According to HSE06, CaMgZn2Se4 (Pm) has a volume of the conventional unit cell of 212.1 Å³ and a number of atoms in the cell of 8.
According to r2SCAN, LiY8Cu3P4O8 (P-3m1) has a volume of the conventional unit cell of 734.4 Å³ and a number of atoms in the cell of 48.
At the LDA level, 2H-CuAlO2 shows a unit cell volume of 76.89 Å³, a number of atoms in the cell of 8 and a volume per atom of 9.612 Å³.
At the PBEsol level, Sc2Ti2N3 (C2/m) shows a cell volume of 162.5 Å³ and a number of formula units Z of 2.
According to SevenNet-l3i5 (machine-learned potential), Ni5Cu (P-6m2) has a cell volume V of 65.60 Å³, a number of atoms in the cell of 6 and a volume per atom of 10.93 Å³.
According to r2SCAN, Ir6Cd3AlGa2 (Cmmm) has a volume of the conventional unit cell of 362.3 Å³, a number of formula units Z of 2 and a volume per atom of 15.10 Å³.
At the PBEsol level, Ir2CoZn (I-4m2) shows a volume of the unit cell of 102.3 Å³ and a number of formula units Z of 2.
At the MACE-MPA-0+D3(BJ) (machine-learned potential) level, AlB3N4 (Imm2) shows a cell volume (16 atoms) of 150.7 Å³.